DFT results

We ran r2SCAN+U on Sc2MnTeO8 (Cmmm) and found that its constant-volume specific heat capacity at 298 K is 0.543 J/g·K.

We ran DFT (r2SCAN) on chalcopyrite AIS and found that its constant-volume specific heat capacity at 298 K is 0.322 J/g·K.